zinc(10-10)/1L-ZrSe2 | r2SCAN+rVV10 | shift of the vacuum level caused by the 2D overlayer: 0.719 eV